Calculated properties

YAg3 (I4/mmm, No. 139) by r2SCAN → interband contribution to ε2 at 3 eV 6.1, interband contribution to ε2 at 5 eV 7.1